Calculated properties

Calculations on Ca2SnO4 (space group Pbam, no. 55) with DFT-r2SCAN yield a ρ of 4.79 g/cm^3, an energy relative to competing phases of -26 meV/atom and a cohesive energy of 5.42 eV/atom.

With DFT-r2SCAN, we obtain for Na3Ba3GaAs4 (space group P63mc, no. 186) a ρ of 4.23 g/cm^3, an energy relative to competing phases of 8 meV/atom and a cohesive energy of 3.14 eV/atom.

With r²SCAN+rVV10, we obtain for PrInTe2 (space group R-3m) a ρ of 6.00 g/cm^3 and an energy relative to competing phases of 50 meV/atom.

With DFT-r2SCAN, we obtain for BaHgGe2O6 (space group P21/c, no. 14) a ρ of 5.73 g/cm^3, an energy relative to competing phases of 87 meV/atom and a cohesive energy of 4.54 eV/atom.

Calculations on Ba8Pt3P (space group R-3m, no. 166) with r²SCAN+rVV10 yield a ρ of 5.18 g/cm^3, an energy relative to competing phases of 45 meV/atom and a D(E_F) of 0.53 per eV per atom.

With DFT-r2SCAN, we obtain for Ba2Ni3PdP8 (space group P-4m2, no. 115) a ρ of 5.276 g/cm^3, a mean distance to the closest neighbouring atom of 2.367 Å, a unit cell dimension a of 6.575 Å, a cell length c of 5.860 Å, an average distance between Pd and its 4 nearest neighbours of 2.355 Å and an average distance between Ni and its 4 nearest neighbours of 2.215 Å.

With r²SCAN+rVV10, we obtain for KYZn4P4 (space group P-3m1) a ρ of 4.25 g/cm^3, an energy relative to competing phases of -29 meV/atom and a cohesive energy of 3.35 eV/atom.

With DFT-r2SCAN, we obtain for MgIn4Sn4 (space group I4/mmm, no. 139) (remark: elastically unstable) a ρ of 6.76 g/cm^3.

Calculations on TlGeCl3 (space group Pna21, no. 33) with r²SCAN+rVV10 yield a ρ of 4.46 g/cm^3, an energy relative to competing phases of 22 meV/atom and a cohesive energy of 3.15 eV/atom.

Calculations on K2Ta2O5 (space group P42/mmc, no. 131) with DFT-r2SCAN yield a ρ of 6.82 g/cm^3, an energy relative to competing phases of 130 meV/atom, a cohesive energy of 6.12 eV/atom and a D(E_F) of 0.24 per eV per atom.

Calculations on Sc2Rh3In (space group P-3m1) with DFT-r2SCAN yield a ρ of 8.67 g/cm^3, an energy relative to competing phases of 8 meV/atom, a cohesive energy of 5.43 eV/atom and a D(E_F) of 0.19 per eV per atom.

Calculations on CaAl2O(BO3)2 (space group R-3c) with DFT-r2SCAN yield a ρ of 2.41 g/cm^3, an energy relative to competing phases of 20 meV/atom and a cohesive energy of 6.53 eV/atom.

Calculations on Ir2PdGe (space group P21/m, no. 11) with DFT-r2SCAN yield a ρ of 15.78 g/cm^3, an energy relative to competing phases of 70 meV/atom, a cohesive energy of 5.77 eV/atom and a D(E_F) of 0.53 per eV per atom.

With r²SCAN+rVV10, we obtain for Sm2PdGeRu2O12 (space group P312, no. 149) a ρ of 6.48 g/cm^3 and an energy relative to competing phases of 13 meV/atom.

In experiments on Cu2P2O7 (C2/c), the density is 4.15 g/cm³. With r²SCAN+rVV10, we obtain for Cu2P2O7 (space group P21/m, no. 11) a ρ of 4.01 g/cm^3 and a cohesive energy of 5.02 eV/atom.

With DFT-PBEsol, we obtain for Co3Mo3Pt2 (space group Pmm2, no. 25) a ρ of 13.32 g/cm^3, a mean distance to the closest neighbouring atom of 2.609 Å, a unit cell dimension a of 4.225 Å, a unit-cell edge length b of 5.418 Å, a cell length c of 4.657 Å and a Mo-site bond length averaged over the 12 nearest neighbours of 2.666 Å.